Calculated properties

cubic LaAlO₃(110) on a bcc Ta(110) substrate was studied in r2SCAN+rVV10 (remark: this method missed its lab check), where its static permittivity of the film's bulk crystal along the normal equals 29.5 and its electronic permittivity of the film's bulk crystal along the normal equals 4.48.